Calculated properties

crystal & symmetry & system & functional & remark & result \\
\hline
BaPdCuGa & R3m & -3% biaxial strain in the (0001) plane & DFT (PBEsol) & - & mean atomic volume 21.8 Å³/atom \\
LiLa$_2$TaO$_6$ & R$\bar{3}$ & (11$\bar{2}$0) slab, 11.3 Å film & DFT (PBEsol) & doubtful: the cells may differ in a second way, such as a distortion that only some of them made, so their differences needn't come from the stated change & surface energy 0.87 J/m² \\
AuPS$_2$ & Pm & +2% biaxial strain in the (100) plane, other dimensions held & rev-vdW-DF2 & - & lowest zone-center optical phonon frequency (negative if imaginary) 75.64 cm⁻¹ \\
CaNiRhSi$_2$ & I$\bar{4}$m2 & - & r2SCAN meta-GGA & - & D(E$_F$) 0.55 per eV per atom \\
HoAl3(BO3)4 & R32 & Zr on Ho's site, in the growth that favours it most & r²SCAN with HSE06 band edges & - & defect formation energy with E$_F$ halfway between the VBM and CBM 0.46 eV \\
LaInO$_3$(100) with an Ir(111) overlayer & - & - & r²SCAN+rVV10 with HSE06 band edges & - & n-type Schottky barrier 1.86 eV \\
C$_7$H$_{10}$N$_2$O$_5$ & P2$_1$ & - & r²SCAN+rVV10 & - & shortest H–O distance 0.99 Å; shortest H–N distance 1.05 Å; shortest C–H distance 1.09 Å; shortest C–O distance 1.25 Å; shortest C–N distance 1.33 Å; C–C nearest-neighbor distance 1.35 Å \\
RbBaCl$_3$ & R3c & - & r²SCAN+rVV10 & - & VB1–VB2 splitting 0.00 eV \\